CdAg₂GeS₃Se (Cm) by r2SCAN => unit cell volume 380.4 Å³, number of formula units Z 2, volume per atom 23.78 Å³
Ru₃Ta (Pm3̄m) by r2SCAN => unit cell volume 58.04 Å³, number of formula units Z 1